First-principles data

Crystal & Symmetry & Functional & Result \\
\hline
MoO$_{6}$SiV$_{2}$ & P1 & HSE06 & ion-clamped dielectric constant 5.81; optical index n 2.41; birefringence 0.197; normal-incidence reflectivity from ε$_{∞}$ 0.171; electronic polarizability α$_{e}$ 14.7 Å³ per formula unit \\
La$_{4}$MgMo$_{2}$O$_{12}$ & P$\bar{1}$ & r2SCAN+U and HSE06 & ion-clamped dielectric constant 4.44; ionic dielectric constant 21.5; optical index n 2.11; birefringence 0.059; normal-incidence reflectivity from ε$_{∞}$ 0.127; electronic polarizability α$_{e}$ 33.1 Å³ per formula unit \\